Simulation summary

crystal  method  remark  electron barrier height [eV]  hole barrier height [eV]
ZrPtGe(001) [Pnma]/KYS2(0001) [R-3m] stack  r2SCAN+rVV10 with HSE06 band edges  this method failed a lab check: a barrier's change between two metals on one substrate  1.92  1.33